First-principles data

Formula; Method; Remark; Result
junction between Y0.5Bi0.5InO3 and Ba0.5Sr0.5TiO3 grown on Ba0.5Sr0.5TiO3(001); a dielectric-dependent hybrid + spin-orbit coupling; -; "hole barrier from Y0.5Bi0.5InO3 into Ba0.5Sr0.5TiO3 0.568 eV; calculated band gap E_g of Y0.5Bi0.5InO3 4.194 eV; calculated band gap E_g of Ba0.5Sr0.5TiO3 3.286 eV"
junction between Ca0.5Pb0.5HfO3 and KTa0.75Sb0.25O3 grown on Ca0.5Pb0.5HfO3(001); a dielectric-dependent hybrid + spin-orbit coupling; -; "hole barrier from Ca0.5Pb0.5HfO3 into KTa0.75Sb0.25O3 0.990 eV; calculated band gap E_g of Ca0.5Pb0.5HfO3 4.387 eV; calculated band gap E_g of KTa0.75Sb0.25O3 3.971 eV"
β-Ga2O3/β-AlGaO3 on β-Al0.5Ga1.5O3(010); a dielectric-dependent hybrid + spin-orbit coupling; this method failed a lab check: barrier for holes; hole barrier from β-Ga2O3 into β-AlGaO3 0.000 eV
junction between SrSn0.5Ti0.5O3 and Sr0.5Pb0.5ZrO3 grown on PrScO3(001); a dielectric-dependent hybrid + spin-orbit coupling; -; "hole barrier from SrSn0.5Ti0.5O3 into Sr0.5Pb0.5ZrO3 -1.153 eV; calculated band gap E_g of SrSn0.5Ti0.5O3 5.014 eV; calculated band gap E_g of Sr0.5Pb0.5ZrO3 4.132 eV"
PbSn0.25Ti0.75O3/BaZr0.75Ti0.25O3 on BaSn0.5Ti0.5O3(001); a dielectric-dependent hybrid + spin-orbit coupling; -; "hole barrier from PbSn0.25Ti0.75O3 into BaZr0.75Ti0.25O3 1.266 eV; calculated band gap E_g of PbSn0.25Ti0.75O3 2.504 eV; calculated band gap E_g of BaZr0.75Ti0.25O3 4.385 eV"
junction between BaZr0.75Ti0.25O3 and LaLuO3 grown on BaZr0.75Ti0.25O3(001); a dielectric-dependent hybrid + spin-orbit coupling; -; "hole barrier from BaZr0.75Ti0.25O3 into LaLuO3 -0.449 eV; calculated band gap E_g of BaZr0.75Ti0.25O3 4.255 eV; calculated band gap E_g of LaLuO3 6.602 eV"
β-Al0.5Ga1.5O3/β-Al0.75Ga1.25O3 on β-Al1.25In0.25Ga0.5O3(001); a dielectric-dependent hybrid + spin-orbit coupling; this method failed a lab check: barrier for holes; hole barrier from β-Al0.5Ga1.5O3 into β-Al0.75Ga1.25O3 0.086 eV
In0.25Ga0.75Sb/InAs0.3125Sb0.6875 on In0.3125Al0.6875Sb(001); HSE06 + spin-orbit coupling; a layer has next to no gap; "hole barrier from In0.25Ga0.75Sb into InAs0.3125Sb0.6875 0.072 eV; calculated band gap E_g of In0.25Ga0.75Sb 0.197 eV"
junction between β-Al0.75In0.5Ga0.75O3 and β-Al0.25Ga1.75O3 grown on β-Al0.5Ga1.5O3(010); a dielectric-dependent hybrid + spin-orbit coupling; this method failed a lab check: barrier for holes; hole barrier from β-Al0.75In0.5Ga0.75O3 into β-Al0.25Ga1.75O3 0.0869 eV
junction between La0.5Y0.5ScO3 and NaNbO3 grown on NaNbO3(001); a dielectric-dependent hybrid + spin-orbit coupling; -; "hole barrier from La0.5Y0.5ScO3 into NaNbO3 0.353 eV; calculated band gap E_g of La0.5Y0.5ScO3 6.37 eV; calculated band gap E_g of NaNbO3 3.53 eV"
junction between β-Al1.25In0.5Ga0.25O3 and β-Al1.5In0.5O3 grown on β-Al0.5Ga1.5O3(001); a dielectric-dependent hybrid + spin-orbit coupling; this method failed a lab check: barrier for holes; hole barrier from β-Al1.25In0.5Ga0.25O3 into β-Al1.5In0.5O3 0.166 eV
junction between CaSnO3 and Ba0.5Sr0.5TiO3 grown on Ba0.5Sr0.5TiO3(001); a dielectric-dependent hybrid + spin-orbit coupling; -; "hole barrier from CaSnO3 into Ba0.5Sr0.5TiO3 -1.07 eV; calculated band gap E_g of CaSnO3 5.01 eV; calculated band gap E_g of Ba0.5Sr0.5TiO3 3.29 eV"